formula  symmetry  theory  film extinction coefficient at 193 nm  real part of the film's complex refractive index at 193 nm  thickness for OD 3 at 193 nm [nm]
monoclinic N₅Th₆  C2/m  r2SCAN, with independent particles  1.85  1.90  57
triclinic Pd₁₃Te₂  P1̄  r2SCAN, with independent particles  1.47  1.39  75
tetragonal Cs₃O₄Os  I4/mmm  r2SCAN with the gap of HSE06, with independent particles  1.31  1.59  82
orthorhombic Ge₃Li₂Pr₂  Cmcm  r2SCAN, with independent particles  2.10  1.08  53